DFT results

Ta6CN2 (P312)
functional: DFT-LDA
unit cell volume (9 atoms): 117.6 Å³
volume per atom: 13.06 Å³

PdTeSe (P3m1)
functional: PBE+D3(BJ)
unit cell volume: 193.2 Å³
number of formula units Z: 3
volume per atom: 21.47 Å³